{"compound": "silicon-oxygen glass (33.3 at.% Si and 66.7 at.% O)", "system": "lutetium incorporated on the silicon site (LuSi), site-to-site average", "method": "DFT-HSE06", "remark": "this method missed its lab check; a learned potential made the glass; HSE06 spreads holes too much in silica", "vertical CTL (0 → -1) vs. VBM [eV]": 4.03, "E_CBM − ε_vert(0→-1) [eV]": 3.46, "vertical CTL (-1 → 0) vs. VBM [eV]": 0.83, "E_CBM − ε_vert(-1→0) [eV]": 6.66}
{"compound": "Ba₃MgIn", "space_group": "Cmcm, No. 63", "method": "DFT-r2SCAN", "shear modulus of elasticity [GPa]": 10.1, "Young's modulus [GPa]": 24.6, "Poisson's ratio (μ)": 0.22, "volumetric mass density [g/cm^3]": 4.07, "B [GPa]": 14.5, "universal elastic anisotropy index": 0.53}
{"compound": "CoPdNi₂Si₄", "space_group": "Pm, No. 6", "system": "+1.5% (001) biaxial strain", "method": "DFT-r2SCAN", "average DOS within approximately ±0.2 eV of the Fermi level [states/eV per atom]": 0.251, "energy difference ΔE with respect to the unstrained lattice [meV/atom]": 5.142, "average in-plane stress (tensile positive) [GPa]": 4.394}
{"compound": "WS₂ (tungsten disulfide)", "space_group": "P6̄m2, No. 187", "system": "-0.75% (0001) biaxial strain", "method": "CHGNet 0.3.0+D3(BJ) (machine-learned potential)", "energy difference ΔE with respect to the unstrained lattice [meV/atom]": 1.653, "average in-plane stress (tensile positive) [GPa]": -1.957}
{"compound": "Cs₃TcH₈", "space_group": "I4̄2m, No. 121", "method": "DFT-r2SCAN", "shear modulus of elasticity [GPa]": 8.8, "Young's modulus [GPa]": 23.3, "Poisson's ratio (μ)": 0.32, "volumetric mass density [g/cm^3]": 4.10, "B [GPa]": 21.7, "universal elastic anisotropy index": 1.2}
{"compound": "LiCrSnF₆", "space_group": "P312, No. 149", "method": "r²SCAN+U", "effective mass of electrons [m0]": 1.90}
{"compound": "Ti₃V₅O₁₆", "space_group": "Cm, No. 8", "method": "r²SCAN+U", "E_above_hull [meV/atom]": 124, "volumetric mass density [g/cm^3]": 4.14}
{"compound": "DyCu3B2", "space_group": "P6/mmm", "method": "PBEsol+U", "magnetic moment [μB per atom]": 0.90}
{"compound": "Li₂Ba₂PBi", "space_group": "P6̄m2, No. 187", "method": "DFT-HSE06", "ΔHf [eV/atom]": -0.98}
{"compound": "Dy₂Ni₃Si₅", "space_group": "Ibam, No. 72", "method": "DFT-r2SCAN", "PDOS(EF) of dysprosium 5d orbitals per eV per atom of Dy": 0.28, "PDOS(EF) of nickel 3d orbitals per eV per atom of Ni": 0.25, "PDOS(EF) of silicon 3p orbitals per eV per atom of Si": 0.16}
{"compound": "niobium iron antimonide half-Heusler", "method": "PBE0", "ΔHf [eV/atom]": -0.06}
{"compound": "Ca₃PdAg₈", "space_group": "R3m, No. 160", "method": "DFT-r2SCAN", "PDOS(EF) of calcium 3d orbitals per eV per atom of Ca": 0.39, "PDOS(EF) of palladium 4d orbitals per eV per atom of Pd": 0.15, "PDOS(EF) of silver 4d orbitals per eV per atom of Ag": 0.054}
{"compound": "BaCaNiF₇", "space_group": "P2₁/c, No. 14", "method": "DFT-HSE06", "theoretical energy gap [eV]": 3.33}
{"compound": "SrCuMnS3", "space_group": "P21/m", "method": "DFT-r2SCAN", "PDOS(EF) of strontium 4d orbitals per eV per atom of Sr": 0.070, "PDOS(EF) of copper 3d orbitals per eV per atom of Cu": 0.50, "PDOS(EF) of manganese 3d orbitals per eV per atom of Mn": 0.33, "PDOS(EF) of sulfur 3p orbitals per eV per atom of S": 0.47}
{"compound": "face-centered cubic Pt(111)/orthorhombic ZnSiN₂(100) stack", "method": "r²SCAN+rVV10", "shortest distance across the interface [Å]": 2.07, "interface dipole potential [eV]": 0.598}
{"compound": "Ca₄Ag₃In", "space_group": "Pmm2, No. 25", "method": "DFT-r2SCAN", "C_abs/V of a small sphere in water (400–700 nm) [μm²/μm³]": 42, "C_abs/V of a small sphere in water (700–1350 nm) [μm²/μm³]": 5.3}
{"compound": "Cd₃Te₂Se", "space_group": "Cc, No. 9", "system": "temperature: 600, bands: hse06, carriers: holes, doping: 19", "method": "perturbation theory (r²SCAN)", "high-frequency dielectric constant ε∞ used in the AMSET calculation": 7.2}
{"compound": "TaNbCo6", "space_group": "Pmm2", "method": "r²SCAN with spin–orbit coupling", "μ_orb of Ta (spins ∥ b) [μ_B]": -0.005, "μ_orb of Nb (spins ∥ b) [μ_B]": -0.002}
{"compound": "Y₂CoNiGa₄", "space_group": "Amm2, No. 38", "method": "DFT-r2SCAN", "cell volume per atom [Å³/atom]": 17.2}
{"compound": "CaP₂O₆ (calcium metaphosphate)", "space_group": "Cc, No. 9", "system": "sulfur incorporated on the oxygen sublattice (SO), position 4a, x/a = 0.32, y/b = 0.4, z/c = 0.37", "method": "r²SCAN with HSE06 band edges", "remark": "further charges may be stable", "trap level Et − Ev (+/2+) [eV]": 1.27, "trap depth Ec − Et (+/2+) [eV]": 6.42, "trap level Et − Ev (0/+) [eV]": 1.49, "trap depth Ec − Et (0/+) [eV]": 6.21}
{"compound": "K₂B₁₀O₁₄(OH)₄·H₂O", "space_group": "P1̄, No. 2", "method": "DFT-HSE06", "theoretical smallest direct gap [eV]": 7.78, "theoretical Eg (with SOC) [eV]": 7.74}
{"compound": "V2RhAl2", "space_group": "I4/mmm", "method": "DFT-r2SCAN", "lightness (L*)": 76, "CIELAB a*": -3, "yellowness (b*)": 3, "chroma C*": 4}
{"compound": "Rb₄BiNp₃Te₈", "space_group": "R3̄m, No. 166", "method": "r²SCAN+rVV10", "ΔHf [eV/atom]": -1.25}
{"compound": "SrPd₂Sb₂", "space_group": "P2₁/m, No. 11", "method": "DFT-r2SCAN", "Fermi-level density of states [per eV per atom]": 0.41}